Simulation summary

Task: estimate the r²SCAN+U+rVV10 result for titanium trichloride in C2.
Answer: magnetic moment 0.00 μB per formula unit

Q: What does DFT (LDA) give for MnTlSn in I4mm (remark: another spin order may be lower)?
A: The net magnetic moment is 3.45 μB/formula unit.

Task: estimate the DFT-PBEsol result for Pd4Co3NiGe4 in I-42m (remark: another spin order may be lower).
Answer: magnetic moment 0.66 μB/formula unit

Task: estimate the DFT (r2SCAN) result for CaGa4 in I4/mmm.
Answer: magnetic moment per formula unit 0.00 μB

Q: What does DFT (r2SCAN) give for BaCu2Se2 in Pnma?
A: The net moment is 0.00 μB/formula unit.

Q: What does r²SCAN+rVV10 give for Zn2SnS4 in I-4?
A: The M_tot is 0.00 μB per formula unit.

Task: estimate the DFT (r2SCAN) result for CuFeSe2 in R3m.
Answer: total spin moment 0.00 μB/formula unit

Q: What does DFT-PBE give for NaFeMnO4 in Imma (remark: another spin order may be lower)?
A: The net moment per formula unit is 1.84 μB.

Task: estimate the r²SCAN+U result for Nd8MnCr7O24 in P-1 (remark: 4f moments left out).
Answer: total spin moment per formula unit 1.00 μB

Q: What does DFT (r2SCAN) give for Dy15H4O15F11 in Cm (remark: 4f moments left out)?
A: The net moment per formula unit is 0.00 μB.

Q: What does DFT (r2SCAN) give for double perovskite Ba2CoWO6 (remark: other calculations of this phase find no net moment)?
A: The magnetic moment is 3.0 μB per formula unit.

Q: What does DFT (LDA) give for Fe2SSe in C222?
A: The total spin moment per formula unit is 0.00 μB.